DFT results

compound  space group  system  functional  calculated band-gap energy [eV]
hexagonal KLuO2  P63/mmc  -  r2SCAN+D3(BJ)-ATM  4.33
cubic Ba4ZrAs4  P-43n  -  DFT-HSE06  1.71
monoclinic Ag3Tl2BiO6  C2/m  +1.6% equibiaxial strain in (100), other strain components zero  DFT-r2SCAN  1.30
rhombohedral MgCd3S2Se2  R3m  P = 4.5 GPa  DFT-r2SCAN  1.48